First-principles data

We ran SevenNet-l3i5+D3(BJ) (machine-learned potential) on magnesium zinc mercury oxide (Mg3ZnHg2O6) (Pm, monoclinic) and found that its volume of the unit cell (Z = 1) is 144.0 Å³.
When hafnium zirconium oxide (Hf2ZrO6) (P42/nmc, tetragonal) is calculated with DFT-r2SCAN, the cell volume is 200.9 Å³, the number of formula units Z is 2 and the volume per atom is 11.16 Å³.
We ran DFT-PBEsol on intermetallic TiNbRu2 (P4/mmm, tetragonal) and found that its unit-cell volume is 59.04 Å³, its number of formula units Z is 1 and its volume per atom is 14.76 Å³.
We ran SevenNet-l3i5 (machine-learned potential) on gallium aluminum antimonide (Ga2AlSb3) (Imm2, orthorhombic) and found that its unit cell volume (Z = 2) is 357.2 Å³.